DFT results

Compound; Space group; Method; Mean interband ε2 from 800 to 2500 nm
TaPd3Pt4; I4/mmm; r²SCAN; 65
Zr4AuC2As; P-6m2, #187; r²SCAN; 40
YHfAs2; R-3m; r²SCAN; 7.6
ZrV3B4; Pmm2, #25; r²SCAN; 38